Computed values

Within r2SCAN, harmonic, AlGd$_3$O (space group Pm-3m) is found to have a min. optical phonon freq. at Γ (DFT-r2SCAN, neg. if imag.) of 104 cm-1, a highest Γ-point phonon frequency without LO-TO splitting (r2SCAN) of 396 cm-1, a lowest wavenumber of the cell-doubling phonons calculated with r2SCAN (negative if imaginary) of 33 cm-1, a r2SCAN imaginary soft-mode frequency (most negative value, 0 if none) of 0 cm-1, a maximum phonon frequency (r2SCAN) of 396 cm-1 and a mean vibrational frequency from the r²SCAN functional of 174 cm-1.
Within r2SCAN, harmonic, TiTaAuB (space group Cmcm) is found to have a min. optical phonon freq. at Γ (DFT-r2SCAN, neg. if imag.) of 84 cm-1, a highest Γ-point phonon frequency without LO-TO splitting (r2SCAN) of 577 cm-1, a lowest wavenumber of the cell-doubling phonons calculated with r2SCAN (negative if imaginary) of 49 cm-1, a r2SCAN imaginary soft-mode frequency (most negative value, 0 if none) of 0 cm-1, a maximum phonon frequency (r2SCAN) of 628 cm-1 and a mean vibrational frequency from the r²SCAN functional of 266 cm-1.